DFT results

Cs2Cu2CrTe4 (C2/m) was studied in r²SCAN+rVV10, where its unscreened plasma frequency equals 1.94 eV, its rms band velocity at the Fermi level equals 3.79 ×10⁵ m/s, its bulk resistivity × electron mean free path equals 52.2 ×10⁻¹⁶ Ω m², its ħω_p,min equals 0.28 eV, its largest intraband plasma frequency equals 2.67 eV and its product of resistivity and electron mean free path along the most favourable axis equals 30.1 ×10⁻¹⁶ Ω m².